Computed values

NaAg2NpCl8 (space group P-1) | r2SCAN+rVV10 | magnetic moment: 2.00 μB per formula unit